| formula | symmetry | theory | result |
|---|---|---|---|
| cobalt selenide Co3Se8 | No. 148 | r²SCAN | magnetic polarization J 0.058 T; spin polarization P at the Fermi energy 100 % |
| La8Ir3Te4Se | No. 166 | r2SCAN+rVV10 | magnetic polarization J 0.017 T; spin polarization P at the Fermi energy -6 % |
| SrV3O9 | C2221 | r²SCAN | magnetic polarization J 0.053 T |
| barium zinc vanadium fluoride BaZnVF7 | No. 14 | r2SCAN+U | magnetic polarization J 0.18 T |
| Ag3PuCl2F6 | No. 12 | r2SCAN+U | magnetic polarization J 0.15 T; spin polarization P at the Fermi energy 65 % |
| HfFe4Sb | F-43m | r²SCAN | magnetic polarization J 1.21 T; spin polarization P at the Fermi energy -85 % |
| intermetallic CaY2Ni9 | No. 166 | r²SCAN | magnetic polarization J 0.16 T; spin polarization P at the Fermi energy -36 % |